First-principles data

Q: What does r2SCAN give for KLaTe2 [R-3m, No. 166]?
A: The magnetic moment is 0.00 μ_B/atom.